tetragonal Pt7Ga2Sn [#139]
functional: DFT (PBEsol)
cell volume V (20 atoms): 323.0 Å³
volume per atom: 16.15 Å³

tetragonal Cd4HgO5 [#87]
functional: DFT (r2SCAN)
unit cell volume: 269.1 Å³
number of atoms in the cell: 20